DFT results

Q: What does GGA-PBEsol give for ScIr2NiB (P4/mmm)?
A: The atomic volume is 13 Å³ per atom.

Q: What does HSE06 with spin–orbit coupling give for electron carriers in LiBa2B5O10 (P21/m)?
A: The thermoelectric power at 300 K and a carrier density of 1e+18 cm⁻³ is -458 μV/K, the thermoelectric power at 300 K and a carrier density of 1e+19 cm⁻³ is -264 μV/K, the thermoelectric power at 300 K and a carrier density of 1e+20 cm⁻³ is -100 μV/K and the thermoelectric power at 300 K and a carrier density of 1e+21 cm⁻³ is -41 μV/K.

Task: estimate the r²SCAN result for Ni2AuIn4 (R-3m).
Answer: DOS(E_F) (with SOC) 0.45 per eV per atom

Task: estimate the r2SCAN+rVV10 result for Mn2NbS6 (C2/m) (remark: the magnetic order is undecided).
Answer: max. atomic moment 2.78 μB, saturation magnetisation μ_0M_s 0.36 T, Fermi-level spin polarization magnitude 74 % and E(lowest non-FM order) − E(FM) 1 meV per magnetic atom